Simulation summary

Ti2Se3S3 (space group Pm) by r²SCAN -> cell volume 166.6 Å³, number of formula units Z 1, volume per atom 20.82 Å³
Ba4BiSb (space group I4mm, tetragonal) by r²SCAN -> unit cell volume 533.4 Å³, number of atoms in the cell 12
Bi2CdS4 (space group C2/m, monoclinic) by vdW-DF-cx -> cell volume V 671.7 Å³, number of formula units Z 4
rutile RuO2 by PBE -> unit cell volume 64.17 Å³, number of formula units Z 2
Sc5Ag4Sn (space group P4/mmm, tetragonal) by r²SCAN+SOC -> cell volume V (Z = 1) 204.6 Å³
Cs4CrSe4 (space group I-42m, tetragonal) by PET-OMat-S (machine-learned potential) -> unit cell volume (18 atoms) 761.5 Å³
half-Heusler YNiBi by PET-OMAD-S (machine-learned potential) -> unit-cell volume (Z = 4) 261.1 Å³
LiAg2Ge (space group Fm-3m, cubic) by PBEsol -> unit cell volume 250.1 Å³, number of atoms in the cell 16
Sn2Ge2Te7Se (space group P1, triclinic) by HISS (remark: doubtful: it relaxed to a cell whose proportions differ from the given one's by over 8%) -> unit cell volume 430.4 Å³, number of atoms in the cell 12, volume per atom 35.87 Å³
MgAl2B6 (space group R-3m) by r²SCAN -> cell volume (hexagonal axes, Z = 3) 233.6 Å³
Nb10CoRh (space group C2/m, monoclinic) by PBEsol -> unit cell volume (Z = 2) 396.2 Å³
Cd4MgSeTe4 (space group I-4m2) by r²SCAN+rVV10+SOC -> unit cell volume (20 atoms) 660.7 Å³